Co6Zn3Al2Ga in Cmmm | PET-OMat-S (machine-learned potential) | cell volume V: 283.0 Å³ | number of formula units Z: 2
Ba5Ca3Nb9O27 in R3 | r2SCAN | cell volume V (hexagonal axes): 1794 Å³ | number of atoms in the cell: 132
orthorhombic Ta2VGe6 in C222, no. 21 | PBEsol | cell volume V (Z = 2): 276.0 Å³
cubic Y2CuAl in Fm-3m, no. 225 | PET-OMAD-S (machine-learned potential) | cell volume V (16 atoms): 349.7 Å³
Ra4Ag2O7 in P21/c | r2SCAN+U | cell volume V: 481.0 Å³ | number of formula units Z: 2
Zr2CSi in Pmmn | MACE-MPA-0 (machine-learned potential) | cell volume V (8 atoms): 128.2 Å³
Cs2AgF4 in Cmce | PBE | cell volume V (Z = 4): 635.3 Å³
cubic TiRhCuSn in F-43m, no. 216 | LAK | cell volume V: 255.7 Å³ | number of formula units Z: 4 | volume per atom: 15.98 Å³
rhombohedral Co2Sn3Te3 in R-3, no. 148 | r2SCAN | cell volume V (hexagonal axes): 2288 Å³ | number of atoms in the cell: 96 | volume per atom: 23.83 Å³
Li9NSe3 in Pm-3m | HSE06 | cell volume V: 183.1 Å³ | number of atoms in the cell: 13
Mg3Zn12AlOF31 in P1 | r2SCAN+rVV10 | cell volume V (48 atoms): 525.1 Å³
cubic Sr3Fe2Ge3O12 in Ia-3d, no. 230 | r2SCAN+U | cell volume V (Z = 8): 2019 Å³ | volume per atom: 12.62 Å³